Calculated properties

r2SCAN meta-GGA gives Li12U3WN12 in Im-3m a unit-cell volume of 632.8 Å³ and a number of atoms in the cell of 56.

r²SCAN-L gives CaPtN in P42/mmc a unit cell volume (6 atoms) of 101.7 Å³.

r2SCAN meta-GGA predicts that V3Ru4Si in R-3m has a cell volume V (hexagonal axes, Z = 3) of 313.7 Å³.

r2SCAN meta-GGA gives tetragonal SmVO4 in I41/amd a unit cell volume of 336.7 Å³, a number of atoms in the cell of 24 and a volume per atom of 14.03 Å³.

DFT (PBEsol) predicts that Ba4Li3AgP4 in Imm2 has a unit cell volume of 593.5 Å³ and a number of formula units Z of 2.

PET-OMat-S (machine-learned potential) gives Hf2AlSi2 in Immm a conventional cell volume of 168.6 Å³, a number of formula units Z of 2 and a volume per atom of 16.86 Å³.

DFT (PBE) predicts that NaLiH2 in P4/mmm has a unit cell volume of 45.84 Å³ and a number of formula units Z of 1.

SevenNet-l3i5 (machine-learned potential) predicts that Ba2TiSnO6 in Fm-3m has a unit cell volume of 555.7 Å³ and a number of atoms in the cell of 40.

r2SCAN meta-GGA predicts that AgGa3P2Se2 in P-4m2 has a unit cell volume of 179.8 Å³ and a number of formula units Z of 1.

BEEF-vdW predicts that Li2HgSiS3Se in Cm has a unit cell volume (16 atoms) of 352.2 Å³ and a volume per atom of 22.01 Å³.

r2SCAN meta-GGA predicts that BaScGe in P4/nmm has a unit-cell volume of 178.3 Å³ and a number of formula units Z of 2.

DFT (PBEsol) predicts that Sr2LaTaO6 in R-3 has a volume of the unit cell (hexagonal axes, Z = 3) of 452.2 Å³.